{"formula": "HfRhCuSn(100) surface", "sg": "F-43m, #216", "case": "outermost layer HfSn, subsurface RhCu", "xc": "r²SCAN", "WF [eV]": 3.61}
{"formula": "CdGaPSe", "sg": "R3m, #160", "xc": "r²SCAN", "harmonic mean of the directional hole effective masses [m_e]": 0.220, "arithmetic mean of the Voigt and Reuss shear moduli [GPa]": 31.78, "VRH Young's modulus [GPa]": 82.19, "elastic stiffness constant C11 [GPa]": 108.6, "elastic stiffness constant C12 [GPa]": 39.36}
{"formula": "Rb2InGaAs2H2", "sg": "P3m1", "case": "3 + 3 superlattice", "xc": "r²SCAN", "volume [Å^3/atom]": 24.8}
{"formula": "Ge3TeSe2", "sg": "P3m1", "case": "F on Te's site", "xc": "DD-RSH-CAM", "(+/-) CTL above the VBM [eV]": 0.44, "(+/-) CTL below the CBM [eV]": 0.11}
{"formula": "amorphous As2Se3", "case": "holes trapped by the film itself", "xc": "HSE", "remark": "this method missed its lab check; a learned potential made the glass", "σ of ε(+2/+1) − E_VBM over sites [eV]": 0.36, "σ of ε(+1/0) − E_VBM over sites [eV]": 0.06, "σ of ε(+2/0) − E_VBM over sites [eV]": 0.19}
{"formula": "U2Rh2In", "sg": "P4/mbm, #127", "xc": "r²SCAN", "C11 [GPa]": 158, "C12 [GPa]": 101, "C13 [GPa]": 93.8, "C33 [GPa]": 161, "C44 [GPa]": 42.5, "C66 [GPa]": 42.5}
{"formula": "Ca2AuP", "sg": "Fm-3m, #225", "xc": "r²SCAN", "volume [Å^3/atom]": 22.7}
{"formula": "Hf3CP2", "sg": "Immm, #71", "xc": "GGA-PBEsol", "density of states within about 0.2 eV of the Fermi energy [states/eV per atom]": 0.348, "arithmetic mean of the Voigt and Reuss shear moduli [GPa]": 102.0, "VRH Young's modulus [GPa]": 255.2, "VRH Poisson's ratio": 0.251, "longitudinal acoustic velocity (polycrystalline average) [km s⁻¹]": 5.347, "transverse elastic wave velocity in the polycrystal [km s⁻¹]": 3.082}
{"formula": "CmTeI", "sg": "Pmmn", "xc": "r2SCAN+rVV10", "minimum Cm–I interatomic distance [angstrom]": 3.09, "minimum Cm–Te interatomic distance [angstrom]": 3.10}
{"formula": "Na4NpO5", "sg": "I4/m, #87", "case": "at 300 K", "xc": "r²SCAN", "lattice thermal conductivity along the a axis [W/(m K)]": 5.2, "κph ∥ b [W/(m K)]": 5.2, "c-axis lattice thermal conductivity [W/(m K)]": 8.1}
{"formula": "TiMn6Al6", "sg": "Imm2, #44", "xc": "r²SCAN", "number of electrons in occupied 3d states per Ti atom": 2.9, "Ti 3d-band center vs. EF (occupied states) [eV]": -1.55, "number of electrons in occupied 3d states per Mn atom": 5.8, "Mn 3d-band center vs. EF (occupied states) [eV]": -2.74, "number of electrons in occupied 3p states per Al atom": 2.4, "Al 3p-band center vs. EF (occupied states) [eV]": -3.40}
{"formula": "Sr2TaMoO6", "sg": "Fm-3m, #225", "xc": "r2SCAN+U", "energy above the hull (EAH) [meV atom⁻¹]": 22, "mass density [g/cm^3]": 6.85, "ΔHf (incl. SOC) [eV atom⁻¹]": -3.076}
{"formula": "ScCo2Si2", "sg": "I4/mmm, #139", "xc": "r²SCAN", "Tc using a Morel–Anderson pseudopotential μ* of 0.10 [K]": 0.00, "Tc using a Morel–Anderson pseudopotential μ* of 0.16 [K]": 0.00}
{"formula": "3C-SiC", "sg": "F-43m, #216", "case": "interstitial H complexed with a vacancy on the C sublattice (H_i–V_C)", "xc": "HSE", "remark": "shallow levels aren't counted", "min. stable charge state [e]": 0}
{"formula": "C15H15I2NO4S2", "sg": "P-1, #2", "xc": "r2SCAN+rVV10", "volume [Å^3/atom]": 11.1}
{"formula": "amorphous Ge0.09Sb0.15Te0.32S0.44", "xc": "r2SCAN+rVV10", "remark": "a learned potential made the glass; this method failed its lab check; its conductivities tend to be low", "Allen-Feldman thermal conductivity at room temperature [W/(m K)]": 0.151, "300 K thermal diffusivity [mm²/s]": 0.117}